DFT results

* monoclinic BiSb3Te6 (space group Pm): HSE06+D3(BJ) electron effective mass 0.10 m_e
* trigonal CsHoSnCl6 (space group P312): r²SCAN+rVV10 electron effective mass 2.40 m_e